Task: estimate the r²SCAN result for the Rh-Zr-Ga compound Rh<sub>2</sub>ZrGa (#139).
Answer: unit cell volume 124.1 Å³, number of atoms in the cell 8 and volume per atom 15.51 Å³

Task: estimate the PET-OMAD-S (machine-learned potential) result for CuSeS (#29).
Answer: cell volume 202.6 Å³ and number of formula units Z 4

Task: estimate the GGA-PBEsol result for Ge<sub>3</sub>SeTe<sub>2</sub> (#71).
Answer: cell volume V (Z = 2) 291.5 Å³ and volume per atom 24.29 Å³

Task: estimate the r²SCAN result for the lithium bismuth selenide Li<sub>7</sub>BiSe<sub>2</sub> (#139).
Answer: volume of the unit cell 367.6 Å³ and number of atoms in the cell 20

Q: What does MACE-MPA-0 (machine-learned potential) give for the rubidium palladium carbide Rb<sub>2</sub>PdC<sub>2</sub> (#164)?
A: The unit cell volume (5 atoms) is 128.4 Å³.

Task: estimate the Tersoff (force field) result for SiGe (P-6m2).
Answer: unit cell volume 85.12 Å³ and number of formula units Z 2

Q: What does r²SCAN give for the Ta-Mn compound TaMn<sub>3</sub> (#225)?
A: The unit cell volume (Z = 4) is 238.4 Å³.

Task: estimate the DFT-LDA result for the Ca-Sn compound CaSn (#63).
Answer: cell volume 225.0 Å³ and number of formula units Z 4